According to r²SCAN+rVV10, TlFeS2 [P42/mmc] has an energy of formation of -0.53 eV/atom. At the r²SCAN+rVV10 level, TiS2I2 [C2/m] shows an energy of formation of -0.88 eV/atom. At the PBEsol level, MgGeN2 [R3m] (-0.75% biaxial strain in the (0001) plane) (remark: doubtful) shows a shortest distance from Ge to its first shell of neighbours of 1.757 Å and a longest distance from Ge to its first shell of neighbours of 1.757 Å. According to LAK, the aluminum scandium indium nitride AlScIn2N4 [I-4m2] has a calculated band gap of 1.67 eV. According to SevenNet-0 (machine-learned potential), Hf2Pd [I4/mmm] (-1% biaxial strain in the (001) plane) has an energy relative to the unstrained cell of 1.476 meV/atom and a mean in-plane stress, positive in tension of -1.185 GPa. According to r2SCAN, RuSeS [P2_13] has an energy of formation of -0.59 eV/atom. According to r²SCAN, of the electrons alone, at long wavelengths, Hf(CN2)2 [C2/m] has a refractive index of 2.127 and a birefringence of 0.995. According to r2SCAN, GdMg4Pt [P-62m] has an energy of formation of -0.33 eV/atom. At the r2SCAN level, intermetallic CaBi2 [Cmcm] shows a density of 8.13 g/cm³, an energy above competing phases of 7 meV/atom, a cohesive energy of 2.84 eV/atom and a states at Fermi level of 0.29 per eV per atom. At the LDA level, BaP2O5F2 [C2] shows an electronic permittivity of 2.71, a lowest optical vibration at Γ of 32 cm⁻¹ and a highest vibration at Γ, with the longitudinal shift of 1315 cm⁻¹. At the SevenNet-0 (machine-learned potential) level, intermetallic AuCuSn2 [P-3m1] (remark: without LO-TO splitting) shows a top optical phonon of 168 cm-1. According to GFN1-xTB (tight binding), wurtzite BP (under biaxial strain of +2% in the (0001) plane, other dimensions fixed) has a lowest optical phonon at the zone centre (negative if imaginary) of 191.7 cm⁻¹. At the r2SCAN level, intermetallic Ba2YbPt2 [Immm] shows a density of 9.14 g/cm³, a cohesive energy of 4.28 eV/atom and a states at Fermi level of 0.87 per eV per atom. According to PET-OMAD-S (machine-learned potential), GaAl2P2As [I-4m2] (remark: without LO-TO splitting) has a top optical phonon of 430 cm-1. At the r2SCAN level, the sodium mercury tin sulfide Na2HgSnS4 [I-42m] shows a static permittivity of 9.7. According to r2SCAN, LiIrPtAl [F-43m] has a phonon-limited resistivity at 300 K of 2.3 μΩ cm. At the r²SCAN+rVV10 level, WPo3O9 [P6_3] shows a volume of 13.1 Å³/atom. At the PBE level, beta-pyrochlore KOs2O6 shows a net moment of 0.00 μB/atom. According to r²SCAN+U+rVV10, the lithium nickel tungsten chloride LiNiWCl6 [P222_1] has a density of 3.93 g/cm³ and an energy above competing phases of 74 meV/atom. According to HSE06, Li2CdTeI2 [Imm2] has a calculated least direct gap of 3.30 eV. At the PBEsol level, spinel HgAl2S4 shows a calculated band gap of 1.31 eV. According to PET-OMat-S (machine-learned potential), GaInBP3 [P3m1] (remark: without LO-TO splitting) has a top optical phonon of 711 cm-1. At the PBEsol level, V3HfCN3 [P4mm] shows an energy of formation of -1.10 eV/atom. At the PET-MAD-S 1.6+D3(BJ) (machine-learned potential) level, a free-standing 2D crystal of 3R-WS2 (2 monolayers) shows a cleavage energy of 0.53 J/m2.